Calculated properties

hybrid DFT (HSE06) run on MoPd2Zn (I4/mmm, tetragonal) finished: volume of the conventional unit cell = 116.5 Å³, number of formula units Z = 2
DFT (LDA) run on MgAg (R-3m, rhombohedral) finished: unit cell volume (hexagonal axes, 6 atoms) = 104.3 Å³
r2SCAN+rVV10 run on Rh2NbGa (I4/mmm, tetragonal) finished: unit cell volume = 116.6 Å³, number of atoms in the cell = 8, volume per atom = 14.58 Å³
DFT (r2SCAN) run on LiNi2Sn (Pm-3m, cubic) finished: volume of the unit cell = 214.4 Å³, number of formula units Z = 4
DFT-PBEsol run on MgCd2ZnTe4 (P-42m, tetragonal) finished: cell volume = 258.5 Å³, number of formula units Z = 1, volume per atom = 32.31 Å³
DFT (r2SCAN) run on BaZrSnO5 (Cm, monoclinic) finished: unit-cell volume = 718.1 Å³, number of formula units Z = 6, volume per atom = 14.96 Å³
PET-OMat-S (machine-learned potential) run on Al3N2P (P31m, trigonal) finished: volume of the unit cell (12 atoms) = 162.0 Å³, volume per atom = 13.50 Å³
rVV10 run on Sn3Se4Te2 (P3m1) finished: unit cell volume = 260.5 Å³, number of formula units Z = 1
DFT (r2SCAN) run on Ti4Tl3InSn4 (Cm) finished: volume of the unit cell (24 atoms) = 517.2 Å³, volume per atom = 21.55 Å³
r2SCAN+D3(BJ) run on AlGaO3 (Cmc2_1, orthorhombic) finished: conventional cell volume = 196.0 Å³, number of atoms in the cell = 20
DFT (LDA) run on Ga5P2As2Sb (R3m, rhombohedral) finished: conventional cell volume (hexagonal axes) = 676.8 Å³, number of formula units Z = 3
DFT-PBEsol run on Mg2Si (Fm-3m, cubic) finished: unit cell volume = 252.9 Å³, number of formula units Z = 4, volume per atom = 21.07 Å³